Task: estimate the DFT (r2SCAN) result for PdRhCo2 (P4/mmm).
Answer: imaginary part of the dielectric constant due to interband transitions at 0.5 eV 60, imaginary part of the dielectric constant due to interband transitions at 0.75 eV 56, imaginary part of the dielectric constant due to interband transitions at 1 eV 50, imaginary part of the dielectric constant due to interband transitions at 1.25 eV 42, imaginary part of the dielectric constant due to interband transitions at 1.5 eV 37 and imaginary part of the dielectric constant due to interband transitions at 2 eV 25

Q: What does PET-OMAD-S+D3(BJ) (machine-learned potential) give for Cu2SnCl6 (R3) (+3% biaxial strain in the (0001) plane)?
A: The strain energy E_s is 7.556 meV per atom and the half-trace of the in-plane stress tensor (compression negative) is 1.696 GPa.